DFT results

With r²SCAN, we obtain for YGa₄ in Imma, orthorhombic an Im ε_inter at ħω = 3 eV of 16 and an Im ε_inter at ħω = 5 eV of 6.9.
Calculations on NaV₂Cl₆ in C2/m, monoclinic with r2SCAN+U yield an energy width ΔE of the hyperbolic window of 0.25 eV and an interband ε2 averaged over 800–2500 nm of 0.20.
Calculations on HfNbGa₆ in P4/mmm, tetragonal with r²SCAN yield a Hf 5d PDOS per atom integrated over occupied states of 3.4, a centroid of the occupied Hf 5d PDOS (EF = 0) of -2.57 eV, a Nb 4d PDOS per atom integrated over occupied states of 4.6, a centroid of the occupied Nb 4d PDOS (EF = 0) of -2.49 eV, a Ga 4s PDOS per atom integrated over occupied states of 1.0 and a centroid of the occupied Ga 4s PDOS (EF = 0) of -6.72 eV.
Calculations on holes in UO2(OH)2 in Cmce with HSE06+SOC yield a 600 K Seebeck coefficient when doped to 1e+18 carriers per cubic centimeter of 678 μV/K, a 600 K Seebeck coefficient when doped to 1e+19 carriers per cubic centimeter of 480 μV/K, a 600 K Seebeck coefficient when doped to 1e+20 carriers per cubic centimeter of 288 μV/K and a 600 K Seebeck coefficient when doped to 1e+21 carriers per cubic centimeter of 134 μV/K.
Calculations on a Va_As⁰ center (site 2 of 2) in Ga₅As₂Sb₃ in Cm, monoclinic (calculated in a cell of 30 atoms) with HSE06 yield a calculated largest spacing between adjacent energy levels near the Fermi level of 0.201 eV and a calculated energy gap between occupied and unoccupied states of 0.000 eV.
Calculations on Rb₃NaAg₂Bi₂ in Pm, monoclinic with PBEsol yield a hole conductivity effective mass (directional harmonic mean) of 1.455 m_e, a G_Hill of 6.62 GPa, an aggregate Young's modulus Y (VRH) of 17.49 GPa, a polycrystalline Poisson's ratio ν (Hill average) of 0.322 and a longitudinal sound speed in the polycrystalline material of 2.176 km/s.
With HSE06, we obtain for NbRuNiAl in F4̄3m, cubic (remark: doubtful: it includes the strain energy of another functional's geometry) a formation energy per atom of -0.53 eV per atom.
With r²SCAN, we obtain for Al3O3N in Pnma a max. phonon frequency of 994 cm-1, an ωLO,max at Γ of 994 cm-1, a ⟨ωph⟩ of 501 cm-1, a first-moment Debye temperature of 961 K, a width of the largest phonon bandgap of 0 cm-1 and a ZPE of 93.2 meV/atom.
Calculations on AuZnIn₄ in P4/mmm, tetragonal with r²SCAN yield a wavelength of the reflectance dip of 430 nm and a dip reflectance of 76 %.
With r²SCAN, we obtain for FeCo2Pt9 in P4/mmm a site-projected magnetic moment of Fe of 3.56 Bohr magnetons and a site-projected magnetic moment of Co of 2.29 Bohr magnetons.
Calculations on an A15 Cr₃Si(100)/orthorhombic Sr₃GeO(010) junction with r2SCAN+rVV10 yield a minimum distance across the interface d_min of 1.81 Å and an interfacial dipole shift of 2.22 eV.
With r²SCAN, we obtain for Ta₂Mo₃ in P4/mmm, tetragonal an Im ε_inter at ħω = 3 eV of 20 and an Im ε_inter at ħω = 5 eV of 18.
With r²SCAN, we obtain for CaNbSi₂O₇ in C2, monoclinic (at T = 600 K) a median free path ℓ of the phonons that carry heat of 3.8 nm, a median group speed of heat-conducting phonon modes of 3.2 km/s and a median phonon lifetime (heat-carrying modes) of 1.1 ps.
Calculations on Hg₃S₂Te in Cc, monoclinic with Stillinger-Weber (force field) (remark: without LO-TO splitting) yield an ω_max(Γ) of 341 cm-1.
Calculations on Sr₃Rh₈B₆ in Fmmm, orthorhombic with r²SCAN (remark: metallic, and in good metals electrons carry most of the heat) yield an electronic thermal conductivity from the Wiedemann–Franz law at 300 K of 31 W/m-K, a bulk-to-shear modulus ratio of 1.87, a speed of sound (longitudinal) of 6.08 km/s, a transverse speed of sound of 3.39 km/s, a Debye sound velocity vD of 3.78 km/s, a θD of 467 K and a minimum lattice contribution to the thermal conductivity of 1.2 W/m-K.
Calculations on RbK₃(TeO₃)₂ in P321, trigonal with r2SCAN shifted to the HSE06 gap yield a n∞ of 1.70, an optical permittivity ε_opt of 2.91, a RI at 589 nm of 1.74, a static electronic birefringence of 0.096, an optical birefringence at 589 nm of 0.108 and an Abbe number Vd of 29.